First-principles data

* MnRuP [P6̄2m, #189]: DFT (r2SCAN) color coordinate L* 76, redness (a*) 1, CIE 1976 b* coordinate -2, C*_ab 3
* PdSiS [Pca2₁, #29]: r2SCAN+rVV10 atomic volume 16 Å3/atom
* Sc₄Sn₃Ge [Pmm2, #25], uniaxial strain ∥ [001]: -3%: DFT-PBEsol density of states within about 0.2 eV of the Fermi energy 0.585 states/eV per atom, ΔE vs. the undeformed cell 11.79 meV per atom, applied uniaxial stress (σ > 0 for tension) -5.714 GPa
* Ca₄GaNbO₈ (101̄) [P2₁/c, #14], outermost layer NbO₂, subsurface Ca: DFT (r2SCAN) surface formation energy 1.1 J/m²
* CaCuGaGe₂ [I4̄m2, #119]: DFT (r2SCAN) electric field gradient V_zz at Ge -8.37 ×10²¹ V/m², η_Q(Ge) 0.34, Ge quadrupolar coupling magnitude 39.6 MHz, highest nuclear quadrupole resonance frequency of germanium 6.54 MHz
* half-Heusler ScNiBi (100) [F4̄3m, #216], outermost layer ScBi, subsurface Ni, from the bulk band edges: hybrid DFT (HSE06) surface ionization energy 3.6 eV
* CoO2 [C2/m]: r2SCAN+U+rVV10 hole DOS mass m_dh 3.9 m₀, effective density of states in the valence band at 300 K 1.9e+20 cm^-3, energy separation to the next valence band of the same spin 0.14 eV
* KIn2I3 [I4/mmm]: r2SCAN+rVV10 shortest In–I bond length 3.46 angstrom, shortest K–I bond length 3.46 angstrom